r2SCAN+U+rVV10 gives Rb2LiVI6 (C2/m, #12) a rubidium electric field gradient (V_zz) of -1.29 ×10²¹ V/m², a Rb-site field-gradient asymmetry parameter of 0.54, a size of the Rb NMR quadrupolar coupling C_Q of 4.16 MHz, a highest-frequency Rb NQR line of 2.18 MHz, a lithium electric field gradient (V_zz) of -0.036 ×10²¹ V/m² and a Li-site field-gradient asymmetry parameter of 0.01.
r2SCAN meta-GGA gives Sr2Pt6SiP (R-3m, #166) a CIE L* of 75, an a* of 0.00, a CIELAB b* of 1 and a C*_ab of 1.
r2SCAN meta-GGA predicts that BaSr3Mg4 (P4/mmm, #123) has an atomic volume of 38 Å^3/atom.
r2SCAN meta-GGA gives Be2Ge2AsP3 (C2, #5) (calculated at 600 K) a phonon frequency at which cumulative κ_lat reaches 50% of the total of 73 cm-1 and a phonon frequency at which cumulative κ_lat reaches 90% of the total of 126 cm-1.
r2SCAN meta-GGA predicts that Mn2FePt8 (C2/m, #12) has a m(Fe) of 3.50 Bohr magnetons.
DFT (PBEsol) gives ScIn2S4Br (C2/m, #12) a minimum optical phonon frequency ω_min at the Γ point (imaginary modes negative) of -111.8 cm-1.
r2SCAN meta-GGA gives 4H-BaRhO3 (P63/mmc) a single-crystal elastic constant C11 of 195 GPa, a single-crystal elastic constant C12 of 85.5 GPa, a single-crystal elastic constant C13 of 76.4 GPa, a single-crystal elastic constant C33 of 239 GPa and a single-crystal elastic constant C44 of 43.6 GPa.
r2SCAN+rVV10 predicts that BiAsSe (Pnma, #62) (remark: may be too low, without LO-TO splitting) has a highest phonon frequency ω_max of 251 cm-1.